Computed values

Within r2SCAN meta-GGA, ordered HfAs0.5P0.5 in P63/mmc is found to have a principal EFG component V_zz at the Hf site of -7.38 ×10²¹ V/m², an EFG asymmetry (Hf) of 0.00, an absolute value of the nuclear quadrupole coupling constant of hafnium of 602 MHz, a highest pure quadrupole resonance frequency of hafnium of 129 MHz, a principal EFG component V_zz at the As site of -0.31 ×10²¹ V/m² and an EFG asymmetry (As) of 0.00. Ca3Tm2Ge3O12 in Ia-3d was studied in r2SCAN meta-GGA, where its bulk modulus B_0 equals 121 GPa. Within r2SCAN meta-GGA, Ni7Ge in P-6m2 is found to have a ⟨q_Bader⟩(Ni) of -0.02 e and a ⟨q_Bader⟩(Ge) of 0.17 e. Within r2SCAN meta-GGA, WFe4Ru in F-43m is found to have a lightness in the CIE L*a*b* color space of 83, a CIELAB a* of 1, a b* of 5 and a CIELAB chroma C* of 5.